Computed values

Crystal & Space group & Functional & Result \\
\hline
Fe-Ir compound Fe$_4$Ir & I4/m & r²SCAN & cell volume V 124.5 Å³; number of formula units Z 2 \\
Ti-Mo-Al compound Ti$_4$MoAl$_5$ & P4/mmm & r²SCAN & cell volume V 158.3 Å³; number of formula units Z 1; volume per atom 15.83 Å³ \\
KAgZn$_3$S$_4$ (potassium silver zinc sulfide) & Cm & SevenNet-0 (machine-learned potential) & cell volume V (Z = 2) 402.2 Å³ \\
AlGa3O6 & Cm & PBE & cell volume V 212.0 Å³; number of atoms in the cell 20 \\
LaGa$_2$Si$_2$ (lanthanum gallium silicide) & P$\bar{3}$m1 & PET-OMat-S (machine-learned potential) & cell volume V 110.6 Å³; number of atoms in the cell 5; volume per atom 22.12 Å³ \\
Mg$_2$In$_2$O$_5$ (magnesium indium oxide) & P6$_3$/mmc & MACE-MPA-0 (machine-learned potential) & cell volume V (18 atoms) 241.4 Å³; volume per atom 13.41 Å³ \\
Na$_2$In$_2$SnS$_6$ (sodium indium tin sulfide) & I$\bar{4}$2d & r²SCAN+rVV10 & cell volume V 1174 Å³; number of formula units Z 4; volume per atom 26.68 Å³ \\
Na$_2$ZnSnCl$_6$ (sodium zinc tin chloride) & R3 & r²SCAN+SOC & cell volume V (hexagonal axes) 747.9 Å³; number of atoms in the cell 30 \\
Ruddlesden–Popper Sr$_3$Sn$_2$O$_7$ & Cmc2$_1$ & r²SCAN & cell volume V (48 atoms) 682.1 Å³ \\
chalcopyrite cadmium germanium diphosphide & I$\bar{4}$2d & r²SCAN & cell volume V (Z = 4) 360.0 Å³ \\
Hg$_3$Zn$_2$S$_3$Se$_2$ & Cm & PBEsol & cell volume V 480.6 Å³; number of formula units Z 2 \\
Mg-Ga-Bi compound Mg$_5$Ga$_2$Bi & I4/mcm & r²SCAN & cell volume V (Z = 4) 716.2 Å³ \\